DFT results

r2SCAN meta-GGA predicts that zinkosite (zinc(II) sulfate) has a field gradient Vzz (Zn) of 6.76 ×10²¹ V/m², a field gradient's asymmetry (Zn) of 0.89, a quadrupole coupling size (Zn) of 19.9 MHz, a highest NQR line (Zn) of 5.37 MHz, a field gradient Vzz (S) of -0.97 ×10²¹ V/m² and a field gradient's asymmetry (S) of 0.96. r2SCAN meta-GGA predicts that Cu₆MoO₈ [Pm3̄] (uniaxially strained by -3.6% along [110]) has a density of 6.238 g/cm³, a mean distance to the nearest neighbour of 1.946 Å, a shortest distance from Mo to its first shell of neighbours of 2.118 Å, a longest distance from Mo to its first shell of neighbours of 2.169 Å and a mean transverse strain of 1.647 %. r2SCAN meta-GGA gives Zn2CrO4 [C2/c] (remark: doubtful) a mean electron mass of 1.90 electron masses. r2SCAN+rVV10 gives CuInS₂(110) on LaN(100) a work of separation of 1.08 J/m², a shortest distance across of 1.92 Å and an interface dipole of 2.62 eV. HSE12s predicts that the (101̄0) facet of Rb₂LiTiCl₆ [P3̄m1] (18.1 Å thin film) (remark: doubtful: the cells may differ in a second way, such as a distortion that only some of them made, so their differences needn't come from the stated change) has a theoretical band gap of 3.41 eV. r2SCAN+rVV10 gives MgIn2Se4 [Fd-3m] an energy above hull of 10 meV/atom, a cohesive energy of 3.47 eV/atom and a density of 5.26 g/cm³. r2SCAN + spin-orbit coupling gives electrons as charge carriers in Sr₂OTe [P4/nmm] a Seebeck coefficient at 300 K (doping 1e+18 per cm³) of -385 μV/K, a Seebeck coefficient at 300 K (doping 1e+19 per cm³) of -196 μV/K and a Seebeck coefficient at 300 K (doping 1e+20 per cm³) of -61 μV/K. r2SCAN meta-GGA gives Sr₂PdScO₆ [P2₁/c] a field gradient Vzz (Sr) of -3.37 ×10²¹ V/m², a field gradient's asymmetry (Sr) of 0.80, a quadrupole coupling size (Sr) of 24.8 MHz, a highest NQR line (Sr) of 3.91 MHz, a field gradient Vzz (Sc) of 0.23 ×10²¹ V/m² and a field gradient's asymmetry (Sc) of 0.45. r2SCAN + spin-orbit coupling gives Sr₃Bi₂ (tristrontium dibismuthide) [R3̄] (remark: The undoped crystal's own electrons and holes change the coefficient by 10 μV/K or more up to 10¹⁸ per cm³ at 300 K, up to 10¹⁹ at 600 K and up to 10¹⁹ at 900 K, and the second set's often at heavier doping and lower temperature too. Those values hang on the gap, and on giving electrons and holes the same relaxation time. r2SCAN usually makes a gap too narrow. HSE06 gives these bands a gap of 0.25 eV) a undoped Seebeck coefficient with scattering by density of states (300 K) of 11 μV/K, a undoped Seebeck coefficient with scattering by density of states (600 K) of 56 μV/K and a undoped Seebeck coefficient with scattering by density of states (900 K) of 85 μV/K. DD-PBE0 gives Ca₂ZrMnO₆ [Fm3̄m] (in the unit cell of Sr₂ZrMnO₆) a theoretical band gap of 3.30 eV. HSE06 hybrid DFT predicts that the (001) facet of BaSrCu₂O₄ [Amm2] (O termination above Ba, from the bulk band edges) has a surface electron affinity of 0.29 eV. r2SCAN meta-GGA predicts that Ti3NiRh2GaAl2 [Amm2] has a mean Bader basin volume (Ti) of 10.1 Å³, a mean Bader basin volume (Ni) of 20.7 Å³, a mean Bader basin volume (Rh) of 23.8 Å³, a mean Bader basin volume (Ga) of 15.3 Å³ and a mean Bader basin volume (Al) of 8.6 Å³. r2SCAN+rVV10 predicts that C₁₀H₁₂CuN₄O₄ [P2₁/c] has an electron density of states mass of 20 m_e, an effective density of conduction states at 300 K of 2.2e+21 per cm³, a distance to the next conduction band of its spin of 0.00 eV, a hole density of states mass of 18 m_e, an effective density of valence states at 300 K of 1.9e+21 per cm³ and a distance to the next valence band of its spin of 0.00 eV. r2SCAN+rVV10 gives BPO₄(100) on HfSiO₄(101) a work of separation of 0.37 J/m², a shortest distance across of 2.34 Å and an interface dipole of -0.48 eV. r2SCAN meta-GGA gives Cr₂S₃ (chromic sulfide) [R3̄c] a net moment of 1.20 μB per atom. SevenNet-l3i5 (machine-learned potential) predicts that AlGa₂PBi₂ [I4̄m2] has a lowest optical phonon at the zone centre (negative if imaginary) of 45.81 cm⁻¹.